| Compound | Symmetry | Method | Result |
|---|---|---|---|
| AuScSe2 | P3m1 | PBEsol+U | unit-cell volume 91.39 Å³; number of atoms in the cell 4 |
| Zr2Ti2B3 | #12 | PET-OMat-S (machine-learned potential) | unit-cell volume 208.7 Å³; number of formula units Z 2 |